First-principles data

1. melt-quenched amorphous W–Nb–Ni (50 at.% W, 32 at.% Nb and 18 at.% Ni): r²SCAN (remark: a learned potential made the glass; some cells are partly ordered) total DOS at the Fermi level 0.81 per eV per atom, Sommerfeld constant from the bare density of states 2.3 ×10⁻⁴ k_B/K per atom